Computed values

According to GGA-PBEsol, Hg1 P1 Pt5 in No. 123 (wavelength: 633, thickness: 10) has a CIELAB b* of 7, a metric chroma (C*) of 7, a total solar absorptance of a smooth, flat surface of 37 %, a visible light transmittance of a film 10 nm thick of 18 %, a width of the energy window where the principal components of Re ε differ in sign of 0.00 eV and a polarised reflectance contrast ΔR at 633 nm of 7 points.

At the GGA-PBEsol level, B2 Ir3 Sc1 in No. 191 (wavelength: 633, thickness: 10) shows a CIELAB b* of -1, a metric chroma (C*) of 1, a total solar absorptance of a smooth, flat surface of 49 %, a visible light transmittance of a film 10 nm thick of 23 %, a width of the energy window where the principal components of Re ε differ in sign of 0.00 eV and a polarised reflectance contrast ΔR at 633 nm of 5 points.

At the GGA-PBEsol level, rock salt LaTe in No. 225 (wavelength: 633, thickness: 10) shows a CIELAB b* of 2, a metric chroma (C*) of 13, a total solar absorptance of a smooth, flat surface of 54 %, a visible light transmittance of a film 10 nm thick of 68 %, a width of the energy window where the principal components of Re ε differ in sign of 0.00 eV and a polarised reflectance contrast ΔR at 633 nm of 0 points.